Calculated properties

DFT-PBE run on monoclinic CuNiO5P (space group C2/m, monoclinic), compare: mixture finished: PBE-optimized volume = 11.67 A^3/atom, ΔEf (PBE) = -1.289 eV/atom, largest atom-resolved magnetic moment from GGA-PBE = 0.84 μB
DFT-r2SCAN run on tetragonal AcPrO2Te (space group P4/nmm, tetragonal) (remark: 4f moments left out) finished: magnetic moment per atom = 0.00 μ_B/atom
DFT-PBEsol run on D022 TaAl3 (space group I4/mmm), -3.6% biaxial strain in the (110) plane finished: lowest ω_opt(Γ) (< 0 if imaginary) = 179.7 cm⁻¹
DFT-HSE06 run on rhombohedral WZn3O6 (space group R-3, rhombohedral) finished: calculated smallest direct gap = 4.10 eV, calculated band gap with SOC = 3.92 eV, crystallographic density Dx = 7.10 g/cm^3, ΔE vs. competing phases = 99 meV per atom
HSE06@PBE run on rock-salt magnesium monosulfide, uniaxial [001] strain of +1% finished: calculated minimum vertical band gap = 4.870 eV
DFT-r2SCAN run on tetragonal HfZr2C3 (space group I4/mmm, tetragonal) finished: DOS near EF (about ±0.2 eV) = 0.122 states/eV per atom
DFT-PBEsol run on tetragonal ordered Sr0.5Ca0.5S (space group P4/mmm, tetragonal) finished: highest zone-center phonon frequency of the computed cell = 251.5 cm⁻¹, energy relative to the composition-weighted average of SrS and CaS in their Fm-3m forms = 30.02 meV per atom
DFT-r2SCAN run on monoclinic OsMnO4 (space group P21/c, monoclinic) finished: magnetic moment per atom = 0.00 μ_B/atom
DFT-r2SCAN run on delafossite NbCuN2 finished: crystallographic density Dx = 6.18 g/cm^3, cohesive energy (E_coh) = 5.56 eV/atom
DFT-r2SCAN run on Li2BeC (space group Cmcm) finished: calculated electronic band gap = 0.69 eV
DFT-r2SCAN run on monoclinic NaCo2O4H (space group P21/m, monoclinic), NM calculation finished: crystallographic density Dx = 5.04 g/cm^3, cohesive energy (E_coh) = 4.44 eV/atom
DFT-PBE run on MgO (space group Fm-3m), at 1.5 GPa finished: harmonic mean of the directional hole effective masses = 0.853 m_0, shear modulus (VRH average) = 124.1 GPa, aggregate Young's modulus Y (VRH) = 295.5 GPa, C11 = 289.9 GPa, C12 = 93.61 GPa; vs measured: MgO (Fm-3m) at ambient pressure: shear modulus = 128 GPa (recommended reference value G0, fully dense); MgO (cubic, Fm-3m) at ambient pressure: Young's modulus = 300 GPa (polycrystal, 293 K); MgO (periclase, Fm-3m) at ambient pressure: C11 = 294 GPa (single crystal, 298 K), C12 = 95 GPa (single crystal)